LiNdTiO4 in No. 129 (at 300 K) was studied in r2SCAN meta-GGA, where its cubic-to-harmonic force ratio in percent at classical thermal displacements equals 14, its Γ_4ph as a percentage of Γ_total for heat-carrying phonons equals 12 and its 100 × κ_C/(κ_P + κ_C) equals 13. Rb2Li2GeO4 in P-1 (at 300 K) was studied in r2SCAN meta-GGA, where its cubic-to-harmonic force ratio in percent at classical thermal displacements equals 20, its Γ_4ph as a percentage of Γ_total for heat-carrying phonons equals 16 and its 100 × κ_C/(κ_P + κ_C) equals 24. Within r2SCAN meta-GGA, BaCr2S4 in No. 59 (at 600 K) is found to have a cubic-to-harmonic force ratio in percent at classical thermal displacements of 23, a Γ_4ph as a percentage of Γ_total for heat-carrying phonons of 8 and a 100 × κ_C/(κ_P + κ_C) of 9. Within r2SCAN meta-GGA, SrMg(SO4)2 in No. 148 (at 300 K) is found to have a cubic-to-harmonic force ratio in percent at classical thermal displacements of 12, a Γ_4ph as a percentage of Γ_total for heat-carrying phonons of 18 and a 100 × κ_C/(κ_P + κ_C) of 15.